First-principles data

rSCAN predicts that Ca8Bi3SbO2 [Amm2] (remark: doubtful: it includes the strain energy of another functional's geometry) has an excess enthalpy over a mechanical mixture of I4/mmm Ca4Sb2O and I4/mmm Ca4Bi2O of 0.266 meV/atom.